Simulation summary

Within DFT-r2SCAN, K3SrEu2O6 (space group C2/m) is found to have a magnetic moment per atom of 0.9 μB/atom.

Within r2SCAN+rVV10, K3BiPu2Se6 (space group C2/m) is found to have a magnetic moment per atom of 0.0 μB/atom.

Within r2SCAN+rVV10, Ca3MgS4 (space group P4/mmm) is found to have a magnetic moment per atom of 0.0 μB/atom.

Within DFT-HSE06, tetragonal Heusler FeRh2Sn (remark: not the ground state) is found to have a magnetic moment per atom of 0.0 μB/atom. Experimentally, it has a saturation moment per atom of 0.76 μB (tetragonally distorted Heusler, from low-field study).

Within DFT-r2SCAN, Ag2P2O7 (space group C2/m) is found to have a magnetic moment per atom of 0.0 μB/atom.

Cu2TiO4 (space group I4_1/amd) was studied in r2SCAN+U, where its magnetic moment per atom equals 0.0 μB/atom.

ilmenite-type ZnGeO3 (space group R-3) was studied in DFT-r2SCAN, where its magnetic moment per atom equals 0.0 μB/atom.

Sr5Ga2Ge (space group I4/mcm) was studied in DFT-r2SCAN, where its magnetic moment per atom equals 0.2 μB/atom.